Calculated properties

Crystal & Space group & System & Functional & Remark & Result \\
\hline
Ca2ScRh4As3 & P-4m2 & - & r2SCAN & - & quadrupole coupling size (Sc) 8.27 MHz; highest NQR line (Sc) 1.77 MHz \\
LiMgHf & P4/nmm & - & r²SCAN, from the Fermi surface & - & mean plasma frequency 3.58 eV \\
ReCu3As2Se2 & Cmm2 & - & HSE06 & - & computed least direct gap 1.21 eV; computed band gap with spin-orbit coupling 0.49 eV \\
orthorhombic SnWO4(010) with a hexagonal WSe2(0001) overlayer & - & - & r²SCAN+rVV10 with HSE06 band edges & - & valence offset (film less substrate) 0.38 eV; conduction offset (film less substrate) 0.02 eV \\
SrY2Au2 & P4/mbm & - & r2SCAN & - & electrons per atom (filled shells, Y 4d) 2.1; band centre from the Fermi level (filled shells, Y 4d) -2.03 eV; electrons per atom (filled shells, Au 5d) 9.6; band centre from the Fermi level (filled shells, Au 5d) -5.01 eV \\
MgZrIrIn & F-43m & +3% biaxial strain in the (001) plane, other dimensions held & HSE06 & - & computed smallest direct gap 1.685 eV; energy relative to the unstrained cell 27.12 meV/atom; mean in-plane stress, positive in tension 7.832 GPa \\
ScIr2Ga4 & R-3m & neutral Ir-on-Ga antisite (10-fold site), 49-atom cell & HSE12s & - & density of states within about 0.4 eV of the Fermi level 0.327 states/eV per atom \\
AgBiCl4 & C2/c & - & r²SCAN+rVV10 & - & energy above hull 32 meV/atom; cohesive energy 2.84 eV/atom; density 4.49 g/cm³; formation energy with spin-orbit coupling -0.940 eV/atom \\
La8RhAg2 & C2/m & - & r2SCAN & - & electrons per atom (filled shells, Ag 4d) 9.7; band centre from the Fermi level (filled shells, Ag 4d) -5.09 eV \\
MnV2Se4 & C2/m & for T = 300 K & r2SCAN & - & median free path (heat carriers) 20 nm; median speed (heat carriers) 2.4 km/s; median lifetime (heat carriers) 8.3 ps \\
RbPbLaCl6 & P-31c & - & r²SCAN+rVV10 & - & field gradient Vzz (Rb) 1.31 ×10²¹ V/m²; field gradient's asymmetry (Rb) 0.00; quadrupole coupling size (Rb) 4.23 MHz; highest NQR line (Rb) 2.12 MHz; field gradient Vzz (Pb) 3.96 ×10²¹ V/m²; field gradient's asymmetry (Pb) 0.00 \\
La2YSb3 & P-3m1 & - & HSE06 & - & computed band gap 0.00 eV \\
Bi12TiO20 & I23 & at the r²SCAN equilibrium geometry & G0W0 from r²SCAN & - & computed least direct gap 4.16 eV \\
K2PO3F & Pnma & - & r2SCAN & without LO-TO splitting & highest zone-center phonon 1209 cm⁻¹ \\
Zn4Ta2O9 & Pbcn & - & r2SCAN & - & electron density of states mass 0.59 m_e; effective density of conduction states at 300 K 1.2e+19 per cm³; distance to the next conduction band 0.18 eV; hole mass 1.7 m_e; hole density of states mass 2.6 m_e; effective density of valence states at 300 K 1e+20 per cm³ \\
CaNb3O6 & Immm & - & r2SCAN & - & mean linear thermal expansion at 300 K 6.6 ppm/K; mean linear thermal expansion from 300 to 1000 K 7.8 ppm/K; fully quasi harmonic thermal expansion at 300 K 6.8 ppm/K; electrons part of thermal expansion -0.1 ppm/K; mean Gruneisen parameter at 300 K 1.28; thermal pressure at 300 K 3.4 MPa/K \\
Fe2Pd3Zn & P4/mmm & - & HSE06 & doubtful: the run may have ended in a false, metastable or unconverged electronic or spin state & lowest optical phonon at the zone centre (negative if imaginary) -192.0 cm⁻¹ \\
orthorhombic CrSBr(001) contacted by cubic SrHg(110) & - & - & r²SCAN+rVV10 with HSE06 band edges & this method failed a lab check: a barrier's change between two metals on one substrate & electron barrier 0.30 eV; hole barrier 1.43 eV \\
Ba2NiAu6Ge & R-3m & - & r2SCAN & - & mean Bader charge (Ba) 1.43 e; mean Bader charge (Ni) 0.19 e; mean Bader charge (Au) -0.59 e; mean Bader charge (Ge) 0.49 e \\
ZrVSi2O7 & C2 & - & HSE06 & - & sizes of the largest moments within atomic spheres (V) 2.27 μB \\
HRhS2 & Pmn2_1 & sheet, thickness of 2 layers & MACE-MPA-0+D3(BJ) (machine-learned potential) & - & cleavage energy 0.53 J/m² \\
In0.246Ga0.754P & F-43m & random alloy & r²SCAN+rVV10 & - & mixing energy 17.6 meV/atom; interaction parameter 0.190 eV per shared site; density 4.35 g/cm³; volume above Vegard's law -0.1 % \\
BaGa2O4 & Cm & - & r²SCANh & - & volume 15.4 Å³ per atom \\
Ba2CaAl2P4 & C2/m & point defect O_{P}, 4i site at (0.47, 0, 0.25) & r²SCAN+rVV10 with HSE06 band edges & - & transition level above valence band (+1/0) 1.00 eV; transition level below conduction band (+1/0) 0.02 eV \\
Pbcn CaNb2O6(110) on P21/c La2Si2O7(011) & - & - & r²SCAN+rVV10 with HSE06 band edges & - & valence offset (film less substrate) -1.32 eV; conduction offset (film less substrate) -2.99 eV \\
Nb2MoNi & Fm-3m & - & SOGGA11 & - & bulk modulus 181 GPa \\
AgInSe2 & Pm & ordered Pm structure with 67% unlike-atom pairs & MACE-MPA-0 (machine-learned potential) & - & energy relative to the R3m order -59.67 meV/atom \\
ZnSeO3 & P2_1/c & for T = 600 K & r2SCAN & - & lattice thermal conductivity 1.6 W/(m K); isotopically pure lattice thermal conductivity 1.6 W/(m K); lattice thermal conductivity in 100 nm grains 1.4 W/(m K); lattice thermal diffusivity 0.61 mm²/s; isochoric heat capacity 2.68 MJ/(m³ K); heat capacity weighted anharmonic linewidth percent of frequency 7.5 \\
CaZr2TeO8 & Cmmm & N on O's site, site 4j at 0 0.28 0.5 & DD-RSH-CAM & - & transition level above valence band (+1/0) 2.18 eV; transition level below conduction band (+1/0) 3.28 eV; transition level above valence band (0/-1) 3.61 eV; transition level below conduction band (0/-1) 1.84 eV \\
Ta3Te4 & C2/m & (60-1) surface, ending in Ta over half a plane of Te, Ta, half a plane of Te and Ta and, on the other side, ending in half a plane of Te over Ta, half a plane of Te and 2 Te & r2SCAN & - & mean surface energy 0.38 J/m²; mean tensile surface stress averaged over directions 0.0 N/m \\
MgCdO2 & R3m & - & r2SCAN & - & powder d 18.7 pm/V; largest d with pump and harmonic polarised alike 26.7 pm/V; Miller ratio 0.701 pm/V \\
HfTa5Mo6 & Immm & - & r2SCAN & - & states at the Fermi level per eV per atom of its element (Hf 5d) 0.75; states at the Fermi level per eV per atom of its element (Ta 5d) 0.46; states at the Fermi level per eV per atom of its element (Mo 4d) 0.92 \\